Compound; Symmetry; Case; Method; Effective mass of electrons [mₑ]
WMoS3Se; -; atomically thin sheet, uniaxial strain of +1% in the sheet plane, transverse to the shortest primitive vector; mTASK; 0.35
Na2ZrBr6; P-31m; -; r2SCAN+rVV10; 4.60
C11H15N5O3S; P21; -; r2SCAN+rVV10; 21.00
Bi2Cu2O2TeS; P4mm; -; r2SCAN; 0.39
BaCa2MgSi2O8; P-3; -; r2SCAN; 0.44
Cu2MgSiSe2Te2; C2; -; mBEEF; 0.16
Os3Al2Si3; P-1; -; r2SCAN; 0.89
C10H20MnO12; P-1; -; r2SCAN+U+rVV10; 2.40